Calculations on Mg2CdCl6 in C2/m with HSE06 yield a calculated direct band gap of 5.76 eV and a calculated Eg^SOC of 5.64 eV. With vdW-DF-cx, we obtain for PdIr2Si2 in P-3m1 a formation enthalpy of -0.52 eV atom⁻¹. With r²SCAN with HSE06 band edges, we obtain for Al on Ca's site in Ca3Al2Si3O12 in Ia-3d a luminescence band width at 300 K for capture of a hole by the defect with charge 0 of 0.83 eV. Calculations on Cs3LiPu2Cl9 in P-3m1 with HSE06 yield a calculated band gap in one spin channel of 6.64 eV. With r²SCAN+rVV10, we obtain for VTc2O9 in Cmc21 a mh* (∥ a) of 6.9 m0. With PET-OMAD-S (machine-learned potential), we obtain for MgCdHg2Te4 in I-42m a bulk modulus B of 37 GPa. With r2SCAN, we obtain for CaCu10Ag in Pmmm a bare intraband plasma frequency ħω_p of 5.64 eV, a smallest principal Drude plasma energy ħω_p of 5.22 eV, a lowest plasmon energy ħω_pl of 7.48 eV, a plasmonic quality factor −ε1/ε2 at 633 nm of 0.75, a solar absorptance αs (opaque) of 29 % and a T_lum (film thickness 10 nm) of 31 %. Calculations on ScRh4CuGa2 in P4/mmm with r2SCAN yield a mean Bader effective charge QB of Sc of 1.58 e, a mean Bader effective charge QB of Rh of -0.68 e, a mean Bader effective charge QB of Cu of 0.20 e and a mean Bader effective charge QB of Ga of 0.48 e. With r²SCAN+SOC, we obtain for holes in BaHfOS2 in P4/mmm a maximum PF/τ at 300 K of 24 ×10¹⁰ W/(m K² s), a maximum PF/τ at 600 K of 68 ×10¹⁰ W/(m K² s) and a maximum PF/τ at 900 K of 110 ×10¹⁰ W/(m K² s). With HSE06, we obtain for SrLaTi2O6 in I-42m a calculated band gap in one spin channel of 4.76 eV. With vdW-DF-cx, we obtain for ScSbS3 in R3m a theoretical density of 3.93 g/cm3 and a formation energy with respect to competing phases of 63 meV/atom. With rev-vdW-DF2, we obtain for Ba2AgIn2 in C2/m an average DOS within approximately ±0.4 eV of the Fermi level of 0.584 states/eV per atom. Calculations on NaTlBeF4 in P21/m with r²SCAN+rVV10 yield a first-neighbor distance r(Be–F) of 1.53 Å, a first-neighbor distance r(Na–F) of 2.25 Å and a first-neighbor distance r(Tl–F) of 2.58 Å. Calculations on electrons in cubic barium fluoride in Fm-3m with r²SCAN+SOC yield a thermoelectric power (TEP) at 300 K with doping of 1e+18 per cubic centimetre of -406 uV/K, a thermoelectric power (TEP) at 300 K with doping of 1e+19 per cubic centimetre of -215 uV/K, a thermoelectric power (TEP) at 300 K with doping of 1e+20 per cubic centimetre of -70 uV/K and a thermoelectric power (TEP) at 300 K with doping of 1e+21 per cubic centimetre of -56 uV/K. Calculations on MgCuIn2 in Cmcm with r2SCAN yield an ε2 at 0.5 eV excluding the intraband (Drude) term of 35, an ε2 at 0.75 eV excluding the intraband (Drude) term of 46, an ε2 at 1 eV excluding the intraband (Drude) term of 52, an ε2 at 1.25 eV excluding the intraband (Drude) term of 43, an ε2 at 1.5 eV excluding the intraband (Drude) term of 47 and an ε2 at 2 eV excluding the intraband (Drude) term of 32. With r2SCAN, we obtain for Ba4Ga5 in P63/mmc a NN Ga–Ga separation of 2.68 Å and a first-neighbor distance r(Ba–Ga) of 3.47 Å.